Simulation summary

According to TPSSh, MgHg2Pb2Se5 [I-4m2, tetragonal] has a theoretical bandgap of 1.31 eV.

According to hybrid DFT (HSE06), AgCuZnF6 [P-31c] has a theoretical bandgap of 1.22 eV.

According to hybrid DFT (HSE06), hedyphane (Ca2Pb3(AsO4)3Cl) has a theoretical bandgap of 4.71 eV.

At the hybrid DFT (HSE06) level, Ba3MoN4 [Pbca, orthorhombic] shows a theoretical bandgap of 2.80 eV.